{"compound": "monolayer InOBr stacked on monolayer PtSe₂", "method": "r2SCAN+rVV10 with HSE06 band edges", "remark": "this method failed a lab check: barrier for holes", "hole barrier from the lower sheet into the upper [eV]": 2.07}
{"compound": "Tl₂BiP₂S₇", "space_group": "#15", "method": "revTPSS", "lattice constant a [Å]": 23.192, "lattice constant b [Å]": 6.723, "lattice constant c [Å]": 18.836, "cell angle β [degrees]": 120.89}
{"compound": "Ti3Sn7O20", "space_group": "Cmmm", "method": "HSE", "calculated least direct gap [eV]": 3.23, "calculated band gap with spin-orbit coupling [eV]": 3.24}
{"compound": "Ti₃Rh", "space_group": "#63", "method": "vdW-DF", "volume [Å³/atom]": 16}
{"compound": "TiNiP", "space_group": "#62", "system": "Co substitutional on Ni, 1 in 8", "method": "r²SCAN", "density of states within about 0.4 eV of the Fermi level [states/eV per atom]": 0.630}
{"compound": "Mg₂In₃CrS₈", "space_group": "#166", "method": "r²SCAN", "quadrupole coupling size (In) [MHz]": 45.2, "highest NQR line (In) [MHz]": 7.24, "field gradient Vzz (Cr) [×10²¹ V/m²]": -0.36, "field gradient's asymmetry (Cr)": 0.00, "quadrupole coupling size (Cr) [MHz]": 1.31, "highest NQR line (Cr) [MHz]": 0.655}
{"compound": "β-Na₂CuP₂O₇", "method": "r2SCAN+U", "energy above hull [meV/atom]": 0.0, "density [g/cm³]": 3.09}
{"compound": "(110) GaTh₂N₂ surface", "space_group": "#129", "method": "DFT-LDA", "surface energy [J/m2]": 1.2}
{"compound": "YNi₂Si", "space_group": "#62", "system": "neutral missing Y atom, Y-rich", "method": "r²SCAN", "unrelaxed formation energy [eV]": 3.81, "change of net moment [μB]": 0.0}
{"compound": "Ca₂Ge (dicalcium germanide)", "space_group": "#225", "method": "DD-RSH-CAM with spin-orbit coupling", "calculated band gap [eV]": 1.1}
{"compound": "PtAg₃Zn₄", "space_group": "#123", "method": "r²SCAN", "bulk modulus [GPa]": 120}
{"compound": "Mg₃Pd₄Sb", "space_group": "#166", "system": "neutral missing Mg atom (8-fold site), 32-atom cell, from the pure elements", "method": "r2SCAN-L", "remark": "doubtful: it includes the strain energy of another functional's geometry", "defect formation energy [eV]": 2.2}
{"compound": "Ag₂MnF₈", "space_group": "#12", "method": "r2SCAN+U", "mean spins with what they induce (Ag) [μB]": 1, "mean spins with what they induce (Mn) [μB]": 3}
{"compound": "Li2MgCdP2", "space_group": "P-4m2", "method": "r²SCAN", "lattice thermal conductivity along a at 300 K by the Boltzmann equation in r2SCAN [W/(m K)]": 4.05, "lattice thermal conductivity along b at 300 K by the Boltzmann equation in r2SCAN [W/(m K)]": 4.05, "lattice thermal conductivity along c at 300 K by the Boltzmann equation in r2SCAN [W/(m K)]": 3.23, "free path beyond which half of the heat is carried at 300 K by the Boltzmann equation in r2SCAN [nm]": 46.3, "mean lattice thermal conductivity with one isotope of each element at 300 K by the Boltzmann equation in r2SCAN [W/(m K)]": 3.85, "share of the heat-carrying phonons' scattering that is by four-phonon collisions at 300 K by the Boltzmann equation in r2SCAN [%]": 5.1}
{"compound": "KLiHg₂Br₆", "space_group": "#148", "method": "r2SCAN+rVV10", "energy of formation [eV/atom]": -1.0}
{"compound": "Ti₃AlC₄", "space_group": "#221", "method": "r²SCAN", "shear modulus [GPa]": 155, "Young's modulus [GPa]": 384}